DFT results

Task: estimate the PBEsol+DMFT result for TiPtSi (titanium platinum silicide) in P$\bar{6}$2m.
Answer: Sommerfeld coefficient γ 3.906 mJ/(mol K²)

Task: estimate the PBEsol+DMFT result for Hf2Co in I4/mcm.
Answer: Sommerfeld coefficient γ 8.409 mJ/(mol K²)

Q: What does r2SCAN meta-GGA give for AuPb$_{2}$ with Zn substituted for 2 of the 8 Au atoms and Al for 2 of the 16 Pb atoms (remark: it fails the test of stability)?
A: The excess volume relative to the pure elements is 1.86 %, the enthalpy of formation from the elements is -0.0534 eV/atom and the energy relative to competing phases is 0.0752 eV/atom.

Q: What does PBEsol+DMFT give for TaMoCo$_{4}$ intermetallic in P$\bar{3}$m1?
A: The Sommerfeld coefficient γ is 40.578 mJ/(mol K²).

Task: estimate the r2SCAN meta-GGA result for Hf$_{3}$Zr$_{3}$FeAl$_{2}$ intermetallic in P$\bar{6}$2m.
Answer: E$_{hull}$ 65 meV atom⁻¹, cohesion energy 5.58 eV/atom, DOS at the Fermi level 0.95 per eV per atom, bare electronic specific heat coefficient γ 20.16 mJ/(mol K²), ρ$_{calc}$ 8.55 g cm⁻³ and E$_{form}$ (SOC) -0.248 eV/atom

Q: What does r2SCAN meta-GGA give for BiP$_{3}$O$_{9}$ in P2$_{1}$/c?
A: The phonon contribution to the entropy (T = 50 K) is 22 J/(mol K), the phonon contribution to the entropy (T = 100 K) is 68 J/(mol K), the phonon contribution to the entropy (T = 200 K) is 156 J/(mol K), the phonon contribution to the entropy (T = 298 K) is 229 J/(mol K), the phonon contribution to the entropy (T = 600 K) is 399 J/(mol K) and the phonon contribution to the entropy (T = 1000 K) is 547 J/(mol K).

Task: estimate the r2SCAN meta-GGA result for Li$_{3}$Au intermetallic in Fm$\bar{3}$m.
Answer: E$_{hull}$ 0.0 meV atom⁻¹, cohesion energy 2.43 eV/atom, DOS at the Fermi level 0.30 per eV per atom, bare electronic specific heat coefficient γ 2.84 mJ/(mol K²), ρ$_{calc}$ 5.91 g cm⁻³ and E$_{form}$ (SOC) -0.397 eV/atom

Task: estimate the r2SCAN meta-GGA result for TaNb4C4 in I4/m.
Answer: E$_{hull}$ 42 meV atom⁻¹, cohesion energy 7.79 eV/atom, DOS at the Fermi level 0.34 per eV per atom, bare electronic specific heat coefficient γ 7.20 mJ/(mol K²), ρ$_{calc}$ 9.02 g cm⁻³ and E$_{form}$ (SOC) -0.661 eV/atom